Simulation summary

According to r²SCAN, Fe2MnSb (space group Cmcm) has an atomic volume of 16.1 Å3/atom.
According to PET-OMAD-S (machine-learned potential), gamma-TiAl has a bulk modulus B_0 of 107 GPa. Experimentally, TiAl (γ, P4/mmm) has a bulk modulus of 111 GPa.
According to r²SCAN, LiCoPdF6 (space group P42nm) has a volumetric mass density of 4.56 g/cc, a ΔE vs. competing phases of 20 meV/atom and a cohesive energy of 3.90 eV/atom.
At the r²SCAN+rVV10 level, LiSrSb (space group Pnma) shows a volumetric mass density of 4.41 g/cc, a ΔE vs. competing phases of -86 meV/atom and a cohesive energy of 3.26 eV/atom.
At the spin-polarised G0W0@HSE06 level, CdVF4 (space group I41md) (start: HSE06) shows an energy of the lowest unoccupied d state relative to the CBM (G0W0 on HSE06) of 4.26 eV.
At the GGA-PBE level, YSbTe (space group P4/nmm) shows an atomic volume of 28.4 Å3/atom.
At the r²SCAN level, LaRu2C2 (space group Fddd) shows an atomic volume of 14.1 Å3/atom.
At the r²SCAN+D3(BJ) level, ordered Hf0.5Zr0.5Ta0.5Nb0.5Se4 (space group P2/m) (1 + 1 superlattice) shows a volumetric mass density of 6.939 g/cc, an average nearest-neighbor distance of 2.616 Å, a lattice parameter along the a axis of 6.284 Å, a lattice parameter b of 3.606 Å, a cell parameter along the c axis of 12.41 Å and a lattice parameter β (conventional cell) of 90.17 deg.